[r2SCAN] Li3MnH5 in #127: site magnetic moment (max.) = 1.90 μ_B, μ_0M_s = 0.00 T, Fermi-level spin polarization magnitude = 0.0 %, FM stabilisation energy against the most favourable competing order = -1 meV per magnetic atom
[r2SCAN] neptunium trisulfide (NpS3) in #11 (remark: the magnetic order is undecided): site magnetic moment (max.) = 2.98 μ_B, μ_0M_s = 0.35 T, FM stabilisation energy against the most favourable competing order = 0.0 meV per magnetic atom
[r2SCAN] Ac4Cu3IrO12 in #10 (remark: the magnetic order is undecided): site magnetic moment (max.) = 0.82 μ_B, μ_0M_s = 0.10 T, Fermi-level spin polarization magnitude = 36 %
[r2SCAN] VCr2C2 in #63: site magnetic moment (max.) = 1.83 μ_B, μ_0M_s = 0.00 T, Fermi-level spin polarization magnitude = 0.0 %, FM stabilisation energy against the most favourable competing order = -117 meV per magnetic atom
[r2SCAN] La4NiN in #36: site magnetic moment (max.) = 0.09 μ_B, μ_0M_s = 0.06 T, Fermi-level spin polarization magnitude = 5 %, FM stabilisation energy against the most favourable competing order = 26 meV per magnetic atom
[r2SCAN] Sr2Pd2SiP in #187: site magnetic moment (max.) = 0.05 μ_B, μ_0M_s = 0.02 T, Fermi-level spin polarization magnitude = 1 %, FM stabilisation energy against the most favourable competing order = 5 meV per magnetic atom
[r2SCAN+U] Fe2OsO6 in #162: site magnetic moment (max.) = 3.89 μ_B, μ_0M_s = 1.02 T, Fermi-level spin polarization magnitude = 100 %, FM stabilisation energy against the most favourable competing order = 100 meV per magnetic atom
[r2SCAN] Y3Co6Sn5 in #71: site magnetic moment (max.) = 1.82 μ_B, μ_0M_s = 0.00 T, Fermi-level spin polarization magnitude = 0.0 %, FM stabilisation energy against the most favourable competing order = -30 meV per magnetic atom
[r2SCAN+rVV10] Ni2MnO6 in #162 (remark: the magnetic order is undecided): site magnetic moment (max.) = 2.49 μ_B, μ_0M_s = 0.39 T, FM stabilisation energy against the most favourable competing order = 0.0 meV per magnetic atom
[r2SCAN+rVV10] B2 VRu in Pm-3m: site magnetic moment (max.) = 0.90 μ_B, μ_0M_s = 0.34 T, Fermi-level spin polarization magnitude = 69 %, FM stabilisation energy against the most favourable competing order = 41 meV per magnetic atom
[r2SCAN] Nb3Fe8Al9 in P4/mmm: site magnetic moment (max.) = 2.02 μ_B, μ_0M_s = 0.00 T, Fermi-level spin polarization magnitude = 0.0 %, FM stabilisation energy against the most favourable competing order = -46.2 meV per magnetic atom
[r2SCAN] Ni3I2O12 in P2: site magnetic moment (max.) = 1.67 μ_B, μ_0M_s = 0.00 T, FM stabilisation energy against the most favourable competing order = -5 meV per magnetic atom